With DFT-r2SCAN, we obtain for Sc2MgPd2 in P4/mbm a volume-normalized absorption cross section of a small nanosphere in water (400–700 nm) of 24 μm²/μm³ and a volume-normalized absorption cross section of a small nanosphere in water (700–1350 nm) of 5.7 μm²/μm³.
With PET-OMat-S (machine-learned potential), we obtain for TaW5 in Cmmm (remark: without LO-TO splitting) a highest Γ-point phonon frequency of 210 cm^-1.
With DFT-r2SCAN, we obtain for Y3CSe2 in Immm an imaginary dielectric function ε2 (interband only) at 0.5 eV of 9.0, an imaginary dielectric function ε2 (interband only) at 0.75 eV of 1.8, an imaginary dielectric function ε2 (interband only) at 1 eV of 0.17, an imaginary dielectric function ε2 (interband only) at 1.25 eV of 0.12, an imaginary dielectric function ε2 (interband only) at 1.5 eV of 0.32 and an imaginary dielectric function ε2 (interband only) at 2 eV of 3.2.
With DFT-r2SCAN, we obtain for K3Ag2HP4O14 in P-1 a DOS effective mass md* of the conduction band of 11 m_e, an effective conduction band density of states (300 K) of 9.5e+20 per cm³, an energy offset of the next same-spin conduction band of 0.00 eV, a hole effective mass of 3.7 m_e, a DOS effective mass m*_DOS (holes) of 12 m_e and a 300 K effective density of valence-band states NV of 1e+21 per cm³.
Calculations on UIrSn in P-62m with DFT-r2SCAN yield a n(Sn 5s) per atom summed over filled states of 1.2, a mean energy of the filled tin 5s states measured from the Fermi level of -8.11 eV, a n(Sn 5p) per atom summed over filled states of 2.5 and a mean energy of the filled tin 5p states measured from the Fermi level of -3.40 eV.
With DFT-r2SCAN, we obtain for Hf3AuIn2 in P4/mmm (remark: metallic, and in good metals electrons carry most of the heat) a bulk-to-shear modulus ratio of 2.01, a longitudinal speed of sound of 3.90 km/s, a sound velocity vT (shear mode) of 2.13 km/s, an average elastic wave velocity vm of 2.38 km/s, a θD of 259 K and a glass limit of κ_lat of 0.61 W/mK.
Calculations on BaCaN in R3m with r2SCAN+rVV10 yield a R(450 nm) of 28 %, a R(550 nm) of 25 %, a R(633 nm) of 22 % and a R(650 nm) of 20 %.
With DFT-HSE06, we obtain for the Ga_Mg-Na_Mg associate in MgO (magnesium oxide) a metastable ε(0/-) − Ev of 6.26 eV, a metastable Ec − ε(0/-) of 0.28 eV, a metastable ε(-/2-) − Ev of 5.84 eV and a metastable Ec − ε(-/2-) of 0.70 eV.
With r2SCAN+rVV10, we obtain for Ca2PbCl6 in C2/m (at the lattice parameters of Ca2PbBr6) (remark: without LO-TO splitting) a highest Γ-point phonon frequency of 252 cm^-1.
Calculations on RuB2 in contact with GaN (000-1) with r2SCAN with HSE06 band edges (remark: this method failed its lab check) yield an n-type Schottky barrier height of 0.29 eV and a p-type Schottky barrier height of 2.86 eV.
With DFT-r2SCAN, we obtain for Ti5Si2Bi2 in Cmce a calculated Eg of 0.00 eV.
Calculations on Hf3Cr2Ga6 in Pmmn with DFT-r2SCAN (remark: metallic, and in good metals electrons carry most of the heat) yield a bulk-to-shear modulus ratio of 1.53, a longitudinal speed of sound of 4.67 km/s, a sound velocity vT (shear mode) of 2.76 km/s, an average elastic wave velocity vm of 3.06 km/s, a θD of 356 K and a glass limit of κ_lat of 0.87 W/mK.